Computed values

PET-MAD-S 1.6 (machine-learned potential) run on NbS5Se3Sn3 [Cm, No. 8] finished: atomic volume = 25 Å³/atom
r2SCAN+U+rVV10 run on Cl6InMn [C2, No. 5] finished: atomic volume = 25 Å³/atom
HSE06+D3 run on Br3IrTe6 [R-3c, No. 167] finished: atomic volume = 29 Å³/atom
r²SCAN run on KAgZn3O4 [Cm], +1.6% biaxial strain in the (010) plane finished: atomic volume = 14 Å³/atom
r²SCAN run on CDyF2Sm [P3m1, No. 156] finished: atomic volume = 15 Å³/atom
r2SCAN-L run on BiCoO6Sr2 [I4/m, No. 87] (remark: doubtful) finished: atomic volume = 13 Å³/atom
r²SCAN run on Ta2Nb5 [I4/mmm] finished: atomic volume = 18 Å³/atom
r²SCAN run on Ti2.25Fe0.75AlC [Pm-3m, No. 221], random alloy finished: atomic volume = 14 Å³/atom
r²SCAN run on Pd2AuO4 [I41/a] finished: atomic volume = 12 Å³/atom
GGA-PBEsol run on HfMo2Ti2 [R-3m, No. 166] finished: atomic volume = 17 Å³/atom
LDA run on CaF6Si [Fm-3m, No. 225] finished: atomic volume = 15 Å³/atom
r2SCAN+rVV10 run on Ba3Bi4In4 [Immm, No. 71] finished: atomic volume = 35 Å³/atom